DFT results

Within DFT (LDA), VB3 (C2/m) is found to have a volume of the conventional unit cell of 119.1 Å³ and a number of atoms in the cell of 16.

ZrBe (No. 12) was studied in PET-OMAD-S (machine-learned potential), where its volume of the conventional unit cell (12 atoms) equals 189.3 Å³.

Within PBE+U, Cd2Mn3O8 (No. 12) is found to have a volume of the conventional unit cell of 306.5 Å³ and a number of atoms in the cell of 26.

Within SevenNet-l3i5 (machine-learned potential), wurtzite AlP (P63mc) is found to have a volume of the conventional unit cell of 83.44 Å³ and a number of atoms in the cell of 4.

Cu2V4O11 (No. 12) was studied in DFT-HSE06, where its volume of the conventional unit cell equals 613.4 Å³ and its number of formula units Z equals 2.

Co2NiPt6 (No. 69) was studied in DFT-r2SCAN, where its volume of the conventional unit cell equals 502.6 Å³ and its number of atoms in the cell equals 36.

FeCoP2 (No. 26) was studied in DFT-r2SCAN, where its volume of the conventional unit cell (Z = 2) equals 89.68 Å³.

Within DFT-r2SCAN, monoclinic NaN3 is found to have a volume of the conventional unit cell (8 atoms) of 110.3 Å³.

PbBiTe3 (No. 160) was studied in r²SCAN+rVV10, where its volume of the conventional unit cell (hexagonal axes) equals 510.5 Å³, its number of atoms in the cell equals 15 and its volume per atom equals 34.03 Å³.

Within PET-OMAD-S (machine-learned potential), Ta3NbC4 (Fmm2) is found to have a volume of the conventional unit cell of 362.3 Å³ and a number of formula units Z of 4.

CsK2As (Fm-3m) was studied in SCAN, where its volume of the conventional unit cell (16 atoms) equals 555.6 Å³.

Within DFT-HSE06, Ca2AgPdZn (No. 15) is found to have a volume of the conventional unit cell of 462.2 Å³ and a number of atoms in the cell of 20.